r2SCAN+rVV10 run on monoclinic C16H10N4O5 (C2/c) finished: convex hull distance ΔE_hull = 244 meV atom⁻¹, cohesive energy of the solid = 5.39 eV/atom, density ρ = 1.76 g cm⁻³
r2SCAN+U run on NaBiMnF6 (P-31c) finished: convex hull distance ΔE_hull = 41 meV atom⁻¹, density ρ = 4.99 g cm⁻³, DFT+SOC formation energy = -2.727 eV/atom
r2SCAN+rVV10 run on orthorhombic H7 N2 O4 P1 (P212121) finished: convex hull distance ΔE_hull = 106 meV atom⁻¹, cohesive energy of the solid = 3.98 eV/atom, density ρ = 1.92 g cm⁻³
DFT (r2SCAN) run on orthorhombic La1 Mn1 N2 (Pmmn) finished: convex hull distance ΔE_hull = 0.0 meV atom⁻¹, cohesive energy of the solid = 5.33 eV/atom, density ρ = 6.86 g cm⁻³